{"formula": "Al2Pd9Fe", "sg": "P4/mmm, no. 123", "xc": "r²SCAN", "total magnetic moment [μB per formula unit]": 0.00}
{"formula": "La3BeSi3", "sg": "Imm2", "xc": "r²SCAN", "remark": "the magnetic order is undecided", "magnetic moment [μB per formula unit]": 0.00}
{"formula": "ZnYSi", "sg": "P-6m2, no. 187", "xc": "r2SCAN+rVV10", "magnetic moment per formula unit [μB]": 0.00}
{"formula": "Co3In2O8", "sg": "C2/m", "xc": "r²SCAN", "magnetic moment [μB per formula unit]": 1.00}
{"formula": "NiTb2As2", "sg": "P63/mmc, no. 194", "xc": "r²SCAN", "remark": "4f moments left out", "net magnetic moment [μB per formula unit]": 0.00}
{"formula": "PtCo3Ca2", "sg": "R-3m, no. 166", "xc": "r²SCAN", "remark": "another spin order may be lower", "net moment per formula unit [μB]": 4.42}
{"formula": "Ca3Er4Rh2Po2", "sg": "Imm2", "xc": "r²SCAN", "remark": "4f moments left out", "magnetic moment per formula unit [μB]": 1.29}
{"formula": "DyHBr2", "sg": "P63/mmc, no. 194", "xc": "r2SCAN+D3(BJ)", "remark": "another spin order may be lower", "total spin moment per formula unit [μB]": 5.0}
{"formula": "C10H8Br2F2Sb2Ni", "sg": "P-1, no. 2", "xc": "PBEsol+SOC", "remark": "another spin order may be lower", "total magnetic moment [μB per formula unit]": 0.73}
{"formula": "V2Fe2O7", "sg": "C2/c, no. 15", "xc": "HSE06", "remark": "other calculations of this phase find no net moment", "total moment μ_tot [μB per formula unit]": 8.00}
{"formula": "NiTh2C3", "sg": "Immm, no. 71", "xc": "r²SCAN", "magnetic moment [μB per formula unit]": 0.00}
{"formula": "Pt2CoFe", "sg": "I-4m2, no. 119", "xc": "PBE", "total magnetic moment per formula unit [μB]": 5.42}
{"formula": "Mg3TeO6", "sg": "R-3", "xc": "HSE06", "total magnetic moment [μB per formula unit]": 0.00}
{"formula": "Ga2Co3Ta", "sg": "P-3m1, no. 164", "xc": "r2SCAN+rVV10", "magnetic moment [μB/formula unit]": 2.0}
{"formula": "GaFeCo2", "sg": "Fm-3m, no. 225", "xc": "vdW-DF3-opt2", "net moment [μB/formula unit]": 5.01}
{"formula": "Y5Ge4", "sg": "R3, no. 146", "xc": "r²SCAN", "total magnetic moment [μB per formula unit]": 0.00}
{"formula": "Ga2Ir4CoMn2Zr", "sg": "P4/mmm, no. 123", "xc": "r²SCAN", "net magnetic moment [μB per formula unit]": 8.61}
{"formula": "Mg2SiO4", "sg": "Fd-3m", "xc": "r2SCAN0", "magnetic moment per formula unit [μB]": 0.00}
{"formula": "In5MnV2", "sg": "P4/mbm, no. 127", "xc": "r²SCAN", "total spin moment [μB/formula unit]": 0.00}
{"formula": "Li4Ca3SnBi2", "sg": "I4mm", "xc": "r2SCAN+rVV10", "net magnetic moment [μB per formula unit]": 0.00}
{"formula": "MnFePtNi5", "sg": "Immm", "xc": "LDA", "remark": "another spin order may be lower", "net moment [μB/formula unit]": 9.29}
{"formula": "In2YN3", "sg": "P63mc, no. 186", "xc": "r²SCAN", "remark": "the magnetic order is undecided", "magnetic moment [μB per formula unit]": 0.03}
{"formula": "V2CuRb2O7", "sg": "Cc, no. 9", "xc": "PBE+U", "net magnetic moment [μB per formula unit]": 0.00}
{"formula": "CuLuAs2", "sg": "P4/nmm, no. 129", "xc": "r²SCAN", "net moment per formula unit [μB]": 0.00}